tetragonal KZn2Sb2 (I4/mmm, no. 139) was studied in r²SCAN+rVV10, where its energy above the convex hull of competing phases equals 7 meV/atom.